In2Ga3As4Sb [No. 119], +1% uniaxial strain along [100] by r2SCAN -> ΔE vs. the undeformed cell 0.730 meV/atom, axial stress under uniaxial loading (tensile positive) 0.928 GPa
RbCdAlBr6 [No. 149] by PBEsol -> atomic volume 34.1 Å³/atom
Nb2WGa2 [No. 127] by r2SCAN -> smallest gallium–gallium separation d_min 2.44 Å, Nb–Ga nearest-neighbor distance 2.58 Å, W–Ga nearest-neighbor distance 2.66 Å
Mg3PN3 [No. 194], at 6 GPa by r2SCAN -> relative volume variation -4.959 %
Hf6NbBi2 [No. 189] by r2SCAN -> magnitude of the Bi quadrupole coupling constant 16.3 MHz, highest Bi NQR frequency 2.72 MHz
Ba8InSn2 [No. 12] by r2SCAN -> average net Bader charge per Ba atom 0.87 e, average net Bader charge per In atom -2.45 e, average net Bader charge per Sn atom -2.27 e
BaCu2Te2 [No. 62] by r2SCAN -> magnetization M 0.00 μB/atom
Sr2GaBi5 [No. 107] by r²SCAN+rVV10 -> product of resistivity and electron mean free path along the least favourable axis 22.4 ×10⁻¹⁶ Ω m²
ZnBeI4 [No. 23] by r²SCAN+rVV10 -> Be–I nearest-neighbor distance 2.44 Å, Zn–I nearest-neighbor distance 2.61 Å
LiTbO2 [No. 62] by r2SCAN -> one-dimensional rms displacement of Li atoms at 0 K 0.084 Å, one-dimensional rms displacement of Tb atoms at 0 K 0.031 Å, one-dimensional rms displacement of O atoms at 0 K 0.056 Å
Na3Tl3SnI8 [R-3m] by r²SCAN+rVV10 -> average Bader volume per Na atom 10.2 Å3, average Bader volume per Tl atom 33.5 Å3, average Bader volume per Sn atom 25.7 Å3, average Bader volume per I atom 52.5 Å3
AlOF (aluminium oxyfluoride) [No. 92] by r2SCAN -> distance to the convex hull 61 meV/atom, cohesive energy (E_coh) 5.93 eV per atom, crystallographic density D_x 3.39 g/cc